When TaIr2Ni (P4/mmm) is calculated with PET-OMat-S (machine-learned potential), the volume per atom is 14 Å^3/atom. When RuVNb (Cm) is calculated with WC, the density of states within about 0.4 eV of the Fermi energy is 0.921 states/eV per atom. We ran r²SCAN on RbLiCu2(SO4)2(OH)·H2O (Cm) and found that its me* (DOS) is 9.7 m_e, its NC (300 K) is 7.6e+20 per cm³, its separation between the lowest conduction band and the next one of the same spin is 2.30 eV, its energy separation to the opposite-spin conduction band minimum is 2.33 eV, its mh is 43 m_e and its valence-band density-of-states effective mass is 10 m_e. When Pd3Nb2Se8 (Pbam) (temperature: 300 K) is calculated with r²SCAN, the frequency at 50% cumulative lattice thermal conductivity is 39 cm^-1 and the frequency at 90% cumulative lattice thermal conductivity is 93 cm^-1. When AgSe (Cmcm) is calculated with r2SCAN+rVV10, the unscreened plasma energy of the conduction electrons is 3.00 eV, the minimum unscreened ħω_p over polarizations is 1.13 eV, the energy of the lowest plasmon mode is 12.13 eV, the opaque-surface solar absorptance α_sol is 64 %, the T_lum (film thickness 10 nm) is 60 % and the hyperbolic window width is 0.76 eV. When Ra2UZrO6 (Fm-3m) is calculated with r2SCAN+U, the maximum local spin magnetic moment μ_spin within a sphere is 1.66 Bohr magnetons. When BiCa2Ba2SbO (I4mm) is calculated with r2SCAN+rVV10, the frequency of the highest phonon mode is 334 cm^-1, the highest zone-centre LO frequency is 330 cm^-1, the average phonon frequency is 135 cm^-1, the Debye temperature from the mean phonon frequency is 260 K, the widest phononic band gap is 0 cm^-1 and the zero-point vibrational energy is 25.2 meV per atom. When C16H15N3O2 (Cc) is calculated with r2SCAN+rVV10, the electron effective mass along the b axis is 1.4 m_e, the me* along c is 1.6 m_e and the conduction-band effective mass along the bc-plane normal is 27 m_e. We ran r²SCAN on Tl6AsPO8 (P3) and found that its electron effective mass m* is 0.41 m_e. We ran r2SCAN with HSE06 band edges on chlorine on the oxygen site (ClO) in BiMg2O6P (Pnma) (on the 8d position, fractional coordinates 0.0, 0.5, 0.83) and found that its emission bandwidth at 300 K for hole capture by a center of charge 0 is 0.63 eV. We ran r²SCAN on Pd3Rh3Fe2 (Pmmm) and found that its formation energy is -0.1 eV per atom. When IrBaSi2 (R-3m) is calculated with r²SCAN, the barium 5p occupation number per atom is 5.9, the mean energy of the filled barium 5p states measured from the Fermi level is -13.46 eV, the iridium 5d occupation number per atom is 8.2, the mean energy of the filled iridium 5d states measured from the Fermi level is -3.30 eV, the silicon 3p occupation number per atom is 3.0 and the mean energy of the filled silicon 3p states measured from the Fermi level is -3.60 eV. We ran AM05 on Al2InAgTe4 (I-4) and found that its formation energy is -0.2 eV per atom. We ran r²SCAN on Be5Hf (P6/mmm) and found that its mean on-site interatomic force constant (IFC) for Hf is 212 N/m and its mean on-site interatomic force constant (IFC) for Be is 150 N/m. We ran SCAN+rVV10 on MgSiAsP (P-4) (2 + 2 superlattice) and found that its electron effective mass m* is 0.36 m_e. When BaSF (C2/m) is calculated with diffusion Monte Carlo on cohesion (with LDA's fixed nodes), the DMC cohesive energy is 4.91 eV per atom. When Hf3MoN4 (I4/mmm) is calculated with optB88-vdW (remark: doubtful: it includes the strain energy of another functional's geometry), the formation energy is -1.7 eV per atom. When Ba3Bi2O (Pbam) is calculated with r2SCAN+rVV10, the elastic modulus c11 is 53.1 GPa, the elastic modulus c12 is 19.0 GPa, the elastic modulus c13 is 23.4 GPa, the elastic modulus c22 is 50.0 GPa, the elastic modulus c23 is 22.1 GPa and the elastic modulus c33 is 62.4 GPa. We ran PBEsol on HSE06 bands + spin-orbit coupling on BSe (P-3m1) (remark: doubtful) and found that its directionally averaged hole mobility at 300 K is 247.6 cm²/Vs and its 300 K ab-plane hole mobility μh is 136.0 cm²/Vs. When Nb2TiZnO8(010) (C2/c) is calculated with r²SCAN, the surface energy per unit area is 0.8 J m-2. We ran r2SCAN+rVV10 on a film of Ga2AsP (100) [zincblende (110)] on ZnSiAs2 (110) and found that its work of separation W_sep is 1.93 J m-2, its closest approach of atoms across the junction is 2.29 Å and its potential step due to the interface dipole is -0.03 eV. We ran r²SCAN on AlMo6V2 (C2/m) and found that its C_abs/V of a small sphere in water (400–700 nm) is 8.9 μm²/μm³ and its C_abs/V of a small sphere in water (700–1350 nm) is 3.0 μm²/μm³. We ran r²SCAN on Sn3Ir4MgSr2 (P-4m2) and found that its shear modulus of elasticity is 38.0 GPa, its Young's modulus of elasticity is 102 GPa, its Poisson ratio is 0.35, its density is 10.1 g/cc, its bulk modulus B is 109 GPa and its AU is 0.21. We ran HSE06 on PdCo3 (Pmmn) (constrained to the Co3Ni lattice) and found that its calculated band gap is 0.0 eV.